DFT results

GFN1-xTB (tight binding) run on monoclinic Al2B5N7 in C2 finished: bulk modulus = 263 GPa